{"compound": "Mg2NbIn", "space_group": "#123", "method": "hybrid DFT (HSE06)", "lowest q = 0 optical phonon frequency ν_opt (minus sign if imaginary) [cm⁻¹]": 149.2}